compound & symmetry & case & functional & remark & result \\
\hline
monoclinic InTeBr & P2$_1$/c & n-type conduction & r²SCAN + spin-orbit coupling & - & thermoelectric power (TEP) at room temperature with doping of 1e+18 per cubic centimetre -526 uV/K; thermoelectric power (TEP) at room temperature with doping of 1e+19 per cubic centimetre -328 uV/K; thermoelectric power (TEP) at room temperature with doping of 1e+20 per cubic centimetre -142 uV/K; thermoelectric power (TEP) at room temperature with doping of 1e+21 per cubic centimetre -36 uV/K \\
monoclinic zinc oxysulfate & P2$_1$/m & free holes & HSE06 + spin-orbit coupling & - & thermoelectric power (TEP) at room temperature with doping of 1e+18 per cubic centimetre 620 uV/K; thermoelectric power (TEP) at room temperature with doping of 1e+19 per cubic centimetre 422 uV/K; thermoelectric power (TEP) at room temperature with doping of 1e+20 per cubic centimetre 231 uV/K; thermoelectric power (TEP) at room temperature with doping of 1e+21 per cubic centimetre 72 uV/K \\
orthorhombic In$_3$(BF$_4$)F$_2$ & Cmcm & free holes & HSE06 + spin-orbit coupling & - & thermoelectric power (TEP) at room temperature with doping of 1e+18 per cubic centimetre 565 uV/K; thermoelectric power (TEP) at room temperature with doping of 1e+19 per cubic centimetre 367 uV/K; thermoelectric power (TEP) at room temperature with doping of 1e+20 per cubic centimetre 176 uV/K; thermoelectric power (TEP) at room temperature with doping of 1e+21 per cubic centimetre 40 uV/K \\
rhombohedral TlDyTe$_2$ & R-3m & n-type conduction & DFT-HSE06 & - & thermoelectric power (TEP) at room temperature with doping of 1e+18 per cubic centimetre -602 uV/K; thermoelectric power (TEP) at room temperature with doping of 1e+19 per cubic centimetre -404 uV/K; thermoelectric power (TEP) at room temperature with doping of 1e+20 per cubic centimetre -211 uV/K; thermoelectric power (TEP) at room temperature with doping of 1e+21 per cubic centimetre -55 uV/K \\
Cu2ZnGeTe2S2 & C2 & holes & HSE06 + spin-orbit coupling & - & thermoelectric power (TEP) at room temperature with doping of 1e+18 per cubic centimetre 467 uV/K; thermoelectric power (TEP) at room temperature with doping of 1e+19 per cubic centimetre 281 uV/K; thermoelectric power (TEP) at room temperature with doping of 1e+20 per cubic centimetre 137 uV/K; thermoelectric power (TEP) at room temperature with doping of 1e+21 per cubic centimetre 54 uV/K \\
rhombohedral barium orthovanadate & R-3m & n-type conduction & r²SCAN + spin-orbit coupling & - & thermoelectric power (TEP) at room temperature with doping of 1e+18 per cubic centimetre -694 uV/K; thermoelectric power (TEP) at room temperature with doping of 1e+19 per cubic centimetre -496 uV/K; thermoelectric power (TEP) at room temperature with doping of 1e+20 per cubic centimetre -300 uV/K; thermoelectric power (TEP) at room temperature with doping of 1e+21 per cubic centimetre -119 uV/K \\
CaGaN & P4/nmm & holes & r²SCAN + spin-orbit coupling & The undoped crystal's own electrons and holes change the coefficient by 10 μV/K or more up to 10²¹ per cm³ at 300 K, up to 10²¹ at 600 K and up to 10²¹ at 900 K, and the second set's often at heavier doping and lower temperature too. Those values, of which some even have their sign reversed, hang on the overlap, and on giving electrons and holes the same relaxation time. r2SCAN can close a real gap. HSE06 gives these bands no gap & thermoelectric power (TEP) at room temperature with doping of 1e+18 per cubic centimetre -6 uV/K; thermoelectric power (TEP) at room temperature with doping of 1e+19 per cubic centimetre -6 uV/K; thermoelectric power (TEP) at room temperature with doping of 1e+20 per cubic centimetre -6 uV/K; thermoelectric power (TEP) at room temperature with doping of 1e+21 per cubic centimetre -6 uV/K \\
rhombohedral RbLaO$_2$ & R-3m & free holes & HSE06 + spin-orbit coupling & - & thermoelectric power (TEP) at room temperature with doping of 1e+18 per cubic centimetre 677 uV/K; thermoelectric power (TEP) at room temperature with doping of 1e+19 per cubic centimetre 480 uV/K; thermoelectric power (TEP) at room temperature with doping of 1e+20 per cubic centimetre 291 uV/K; thermoelectric power (TEP) at room temperature with doping of 1e+21 per cubic centimetre 146 uV/K \\
orthorhombic MgCuP & Pnma & n-type conduction & HSE06 + spin-orbit coupling & - & thermoelectric power (TEP) at room temperature with doping of 1e+18 per cubic centimetre -403 uV/K; thermoelectric power (TEP) at room temperature with doping of 1e+19 per cubic centimetre -212 uV/K; thermoelectric power (TEP) at room temperature with doping of 1e+20 per cubic centimetre -67 uV/K \\
hexagonal BaCdGe & P6$_3$/mmc & free holes & HSE06 + spin-orbit coupling & - & thermoelectric power (TEP) at room temperature with doping of 1e+18 per cubic centimetre -10 uV/K; thermoelectric power (TEP) at room temperature with doping of 1e+19 per cubic centimetre -5 uV/K; thermoelectric power (TEP) at room temperature with doping of 1e+20 per cubic centimetre 38 uV/K \\
LiBaP & P63/mmc & holes & HSE06 + spin-orbit coupling & - & thermoelectric power (TEP) at room temperature with doping of 1e+18 per cubic centimetre 448 uV/K; thermoelectric power (TEP) at room temperature with doping of 1e+19 per cubic centimetre 260 uV/K; thermoelectric power (TEP) at room temperature with doping of 1e+20 per cubic centimetre 115 uV/K; thermoelectric power (TEP) at room temperature with doping of 1e+21 per cubic centimetre 40 uV/K \\
orthorhombic NaPd$_3$Si$_2$ & Imm2 & n-type conduction & HSE06 + spin-orbit coupling & - & thermoelectric power (TEP) at room temperature with doping of 1e+18 per cubic centimetre -8 uV/K; thermoelectric power (TEP) at room temperature with doping of 1e+19 per cubic centimetre -8 uV/K; thermoelectric power (TEP) at room temperature with doping of 1e+20 per cubic centimetre -8 uV/K; thermoelectric power (TEP) at room temperature with doping of 1e+21 per cubic centimetre -5 uV/K \\